DFT results

ZrNb2ReS8 (space group P3m1, #156) was studied in rVV10, where its spin polarisation near the Fermi level equals -6.86 %, its shear modulus (Hill average) equals 19.38 GPa, its Young's modulus (Hill average) equals 51.58 GPa, its elastic constant C11 equals 145.3 GPa, its elastic constant C12 equals 75.61 GPa and its elastic constant C13 equals 9.74 GPa.
RuRh2Pt6 (space group C2/m, #12) was studied in r2SCAN meta-GGA, where its formation energy equals 0.0 eV/atom.
Within r2SCAN with HSE06 band edges, a sodium vacancy (V_Na) in burpalite (Na2CaZrSi2O7F2) (site 4e at 0.11 0.07 0.12) (remark: further charges may be stable) is found to have an emission width at 300 K (electron capture at charge 0) of 0.85 eV.
LiAgSc2Te4 (space group I-4, #82) was studied in PET-OMAD-S (machine-learned potential), where its volume equals 33 Å³/atom.
Within GGA-PBEsol, FrAgCu2Se2 (space group C2/m, #12) (+1% biaxial strain in the (010) plane) is found to have a lowest optical phonon at the zone centre (negative if imaginary) of 40.36 cm⁻¹, a mean electronic relative permittivity of 5.448 and a long-wavelength refractive index (mean over directions) of 2.334.
KInAs (space group C2/m, #12) was studied in MS2, where its calculated band gap equals 0.5 eV.
Within r2SCAN meta-GGA, Ga5As3S3 (space group Pmm2, #25) (at 600 K) is found to have a frequency below which heat is carried in 100 nm grains (50%) of 63 cm-1 and a frequency below which heat is carried in 100 nm grains (90%) of 118 cm-1.
Within r2SCAN+rVV10, ordered Cs0.5Na0.5NpCl4 (space group C2/m, #12) is found to have a net magnetic moment of 0.7 μB/atom.
hexagonal Hf(0001) on top of cubic MgSe2(100) was studied in r2SCAN+rVV10 with HSE06 band edges (remark: this method failed a lab check: a barrier's change between two metals on one substrate), where its electron barrier equals 0.624 eV and its hole barrier equals 2.04 eV.
Within r2SCAN+U, MgMnGeO4 (space group Imma, #74) is found to have a quadrupole coupling size (Mn) of 43.4 MHz, a highest NQR line (Mn) of 12.9 MHz, a field gradient Vzz (Ge) of -10.2 ×10²¹ V/m², a field gradient's asymmetry (Ge) of 0.30, a quadrupole coupling size (Ge) of 48.3 MHz and a highest NQR line (Ge) of 7.98 MHz.
Within r2SCAN+rVV10, HgGa2S2 (space group P-3m1, #164) is found to have a volume of 23 Å³/atom.
Within r2SCAN+rVV10, a (0001)-oriented Ta8Ru surface (space group R-3, #148) is found to have a surface energy of 3.2 J/m2.
Within r2SCAN+U+rVV10, HfVCl6 (space group P-31c, #163) is found to have an electrons per atom (filled shells, Hf 5d) of 2.4, an electrons per atom (filled shells, V 3d) of 3.6, a band centre from the valence band top (filled shells, V 3d) of -0.88 eV, an electrons per atom (filled shells, Cl 3p) of 5.4 and a band centre from the valence band top (filled shells, Cl 3p) of -3.61 eV.
Ba2CaIr4Ge4 (space group Cmcm, #63) was studied in r2SCAN meta-GGA, where its calculated band gap equals 0.0 eV.
Within r2SCAN meta-GGA, Hf2ZrC3 (space group P-3m1) is found to have a resistivity times mean free path along worst axis of 29.8 ×10⁻¹⁶ Ω m².
Within r2SCAN+rVV10, SrPdTe (space group P-6m2, #187) is found to have a bulk modulus of 62 GPa.